{"compound": "Nd3AgSiSe7", "space_group": "P63", "method": "r2SCAN+rVV10", "d_h [pC/N]": 1.3, "minimum principal piezoelectric strain coefficient for a field along the polar axis [pC/N]": -5.8, "largest shear component of the piezoelectric tensor d_ij [pC/N]": 14.3, "largest squared coupling factor of the thickness-shear mode [%]": 3.8}
{"compound": "Cl4 O1 Rb1 Ta1", "space_group": "#5", "method": "r2SCAN+rVV10", "d_h [pC/N]": 10.0, "minimum principal piezoelectric strain coefficient for a field along the polar axis [pC/N]": -11.3, "largest shear component of the piezoelectric tensor d_ij [pC/N]": 31.7, "largest squared coupling factor of the thickness-shear mode [%]": 10.6}
{"compound": "Na2 O2", "space_group": "#189", "method": "DFT-r2SCAN", "d_h [pC/N]": 0.0, "largest shear component of the piezoelectric tensor d_ij [pC/N]": 4.7, "largest squared coupling factor of the thickness-shear mode [%]": 1.9}